First-principles data

According to r²SCAN, tetragonal ordered Hf0.8Ti0.2Rh [P4/mmm] has a hyperbolic window width of 0.00 eV and an average interband ε₂ between 800 and 2500 nm of 25.
According to r2SCAN+rVV10, monoclinic Ta2PdTe6 [C2/m] has a computed E_gap of 0.0 eV.